DFT results

With r²SCAN+rVV10 shifted to the HSE06 gap, we obtain for C$_{4}$H$_{10}$Cl$_{4}$NbS$_{2}$ in P2$_{1}$, no. 4 a n (E ∥ b, λ = 589 nm) of 1.75, a n(589 nm) at 19° from c of 1.80 and an index of refraction at 44° to the a-axis for a wavelength of 589 nm of 1.87.

Calculations on Cs$_{3}$Ag$_{2}$PbBr$_{9}$ in P$\bar{3}$m1, no. 164 with r²SCAN+rVV10 yield an electric field gradient V$_{zz}$ at Ag of -0.09 ×10²¹ V/m², an EFG asymmetry (Ag) of 0.00, an electric field gradient V$_{zz}$ at Pb of 0.82 ×10²¹ V/m² and an EFG asymmetry (Pb) of 0.00.

With r²SCAN+rVV10, we obtain for MgZnIn2 in P4/mmm a net magnetization of 0.0 μ_B/atom.

With r²SCAN+rVV10, we obtain for InGaSeS$_{2}$ in Cmc2$_{1}$, no. 36 (T = 300 K) a median free path of the heat carriers of 77 nm, a median v$_{g}$ of heat-carrying phonons of 2.1 km s⁻¹ and a median τ of heat-carrying phonons of 31 ps.

Calculations on In$_{2}$Ga$_{3}$AlP$_{6}$ in Pmm2, no. 25 with PBEsol (remark: without LO-TO splitting) yield a maximum zone-center phonon frequency (no LO-TO splitting) of 436 cm-1.

With HSE06+SOC, we obtain for electrons as charge carriers in orthorhombic Ca$_{2}$Sn a thermopower at 900 K for a doping level of 1e+18 cm⁻³ of -79 uV/K, a thermopower at 900 K for a doping level of 1e+19 cm⁻³ of -248 uV/K, a thermopower at 900 K for a doping level of 1e+20 cm⁻³ of -254 uV/K and a thermopower at 900 K for a doping level of 1e+21 cm⁻³ of -109 uV/K.

With LDA, we obtain for PdRu in P-3m1 an average DOS within approximately ±0.2 eV of the Fermi level of 1.300 states/eV per atom.

With r2SCAN, we obtain for Ti$_{6}$AgBi$_{2}$ in P$\bar{6}$2m, no. 189 a Ti 3d projected DOS at the Fermi level (states/eV per Ti atom) of 1.04, an Ag 4d projected DOS at the Fermi level (states/eV per Ag atom) of 0.11, a Bi 6s projected DOS at the Fermi level (states/eV per Bi atom) of 0.004 and a Bi 6p projected DOS at the Fermi level (states/eV per Bi atom) of 0.054.

Calculations on Nb5Ge in Cmmm with r2SCAN yield a superconducting gap parameter Δ of 0.33 meV, a relative variation of the superconducting energy gap Δ of 43 %, a London magnetic penetration depth of 66 nm, a ξ of 150 nm, a γ (with electron-phonon mass enhancement) of 15 mJ/(K² mol of formula units) and a D(E$_{F}$) including both spins of 0.68 per eV per atom.

With r²SCAN+rVV10, we obtain for a (10$\bar{1}$0) slab of Mn$_{6}$Ge$_{2}$P in P$\bar{6}$2m, no. 189 (film 5.5 angstroms in thickness) an average DOS within approximately ±0.2 eV of the Fermi level of 0.619 states/eV per atom, a degree of spin polarisation around E$_{F}$ of -18.18 % and a largest single-site spin moment (m$_{max}$) of 3.765 μB.

Calculations on AgNiF$_{4}$ in P2$_{1}$/c, no. 14 (up-up-down-down magnetic structure) with r2SCAN yield a theoretical E$_{gap}$ of 0.0 eV.

With r²SCAN+rVV10, we obtain for LaVO$_{4}$(010) covered by YH$_{2}$(111) (remark: this method failed a lab check: work of separation) an interface separation energy of 1.05 J m-2.

Calculations on KNaMn$_{2}$Cl$_{6}$ in C2/c, no. 15 with r²SCAN+U+rVV10 yield a net magnetization of 0.0 μ_B/atom.

Calculations on Rb2TiAt6 in Fm-3m with r²SCAN+rVV10 shifted to the HSE06 gap yield a refractive index in the long-wavelength limit of 2.56, an electronic contribution to the dielectric constant of 6.58, a refractive index at 589 nm of 2.03, an absorption threshold for vertical transitions at α = 1 μm⁻¹ of 1.50 eV, a theoretical absorption edge offset above E$_{g}$ of 0.10 eV and an absorption threshold for vertical transitions at α = 10 μm⁻¹ of 1.81 eV.

With r2SCAN, we obtain for AgBiCuO$_{4}$ in Imma, no. 74 a mass density of 7.72 g/cc.

Calculations on Ag$_{2}$CuBr$_{4}$ in I$\bar{4}$2m, no. 121 with r²SCAN+rVV10 yield an energy above the ground-state hull of 49 meV per atom, an energy of cohesion of 2.72 eV atom⁻¹ and a mass density of 5.40 g/cc.